Simulation summary

## RuWCN (P63mc)
DFT (LDA) results
volume of the unit cell (8 atoms): 80.63 Å³

## PrPt (Pnma)
BLYP results
volume of the unit cell: 211.1 Å³
number of atoms in the cell: 8